ErAu4 (I4/m) | PET-OMat-S (machine-learned potential) | unit cell volume: 191.8 Å³ | number of formula units Z: 2 | volume per atom: 19.18 Å³
W2MoSiC4 (P3m1) | HSE06 | unit cell volume (Z = 1): 95.67 Å³
Pr2Co12P7 (P-6) | PBE | unit cell volume: 260.8 Å³ | number of formula units Z: 1
Ba2TlSbO6 (P4/mmm) | PBEsol | unit cell volume: 150.6 Å³ | number of formula units Z: 1
Co2ZrSi2 (I4/mmm) | LDA | unit cell volume (10 atoms): 128.2 Å³
ScFeCo2C (P4/mmm) | HSE06 (remark: doubtful) | unit cell volume (5 atoms): 61.71 Å³ | volume per atom: 12.34 Å³
β-magnesium dichloride (P-3m1) | rev-vdW-DF2 | unit cell volume (Z = 1): 66.36 Å³ | volume per atom: 22.12 Å³
Cs2CuNbTe4 (Pca21) | r2SCAN | unit cell volume: 1321 Å³ | number of atoms in the cell: 32 | volume per atom: 41.28 Å³
GePb4C4Sn (I-4) | PBEsol | unit cell volume (20 atoms): 398.0 Å³
In2Sn7 (P-31m) | PBEsol | unit cell volume (9 atoms): 237.4 Å³ | volume per atom: 26.38 Å³
LaY4S5 (Immm) | r2SCAN | unit cell volume: 439.8 Å³ | number of atoms in the cell: 20 | volume per atom: 21.99 Å³
MoGeC2 (P3m1) | PBEsol | unit cell volume (Z = 2): 98.05 Å³
Li2PdIn (F-43m) | PET-OMat-S (machine-learned potential) | unit cell volume: 263.2 Å³ | number of atoms in the cell: 16
Ca3SnGe5P6 (Cm) | PET-OMat-S (machine-learned potential) | unit cell volume (30 atoms): 661.7 Å³
β-strontium carbodiimide | CHGNet 0.3.0 (machine-learned potential) | unit cell volume (hexagonal axes, 12 atoms): 211.4 Å³
K2Ca2SbBi (P4mm) | PBEsol | unit cell volume (Z = 1): 232.6 Å³
Ba2EuO4 (I4/mmm) | r2SCAN | unit cell volume: 258.0 Å³ | number of atoms in the cell: 14
In3Al3Sb2As4 (P3m1) | AM05 | unit cell volume: 337.3 Å³ | number of atoms in the cell: 12 | volume per atom: 28.11 Å³
aluminium phosphide (P-6m2) | r2SCAN+rVV10 (remark: doubtful: it relaxed to a cell whose proportions differ from the given one's by over 8%) | unit cell volume (Z = 2): 88.41 Å³
In4AlAs2Sb3 (Cm) | LDA | unit cell volume: 599.5 Å³ | number of atoms in the cell: 20
Ge4Si (Imm2) | PET-MAD-S 1.6 (machine-learned potential) | unit cell volume: 446.0 Å³ | number of atoms in the cell: 20
ErOBr (P4/nmm) | r2SCAN+rVV10 | unit cell volume (Z = 2): 117.6 Å³
SnSiO4 (Pmn21) | rigid-ion Morse (force field) | unit cell volume (12 atoms): 121.5 Å³
LaRu3B2 (P6/mmm) | r2SCAN | unit cell volume: 81.39 Å³ | number of atoms in the cell: 6
Ba3AgCr4(PO4)8 (P1) | r2SCAN+U | unit cell volume: 628.8 Å³ | number of formula units Z: 1
AgCa2AlTe4 (I-42m) | PBEsol | unit cell volume (Z = 2): 575.7 Å³
NaLaTiO4 (P4/nmm) | N12 | unit cell volume (Z = 2): 182.9 Å³
Ti6Cr7 (R-3m) | PBEsol | unit cell volume (hexagonal axes): 526.5 Å³ | number of formula units Z: 3
RbReN2 (Cmce) | r2SCAN | unit cell volume: 634.2 Å³ | number of atoms in the cell: 32 | volume per atom: 19.82 Å³
GaScN2 (R3m) | PBEsol | unit cell volume (hexagonal axes): 153.6 Å³ | number of atoms in the cell: 12
Cs2GeCl5I (I4mm) | r2SCAN | unit cell volume: 599.7 Å³ | number of formula units Z: 2 | volume per atom: 33.32 Å³
Tl2WO4 (P-3m1) | r2SCAN | unit cell volume (Z = 2): 280.0 Å³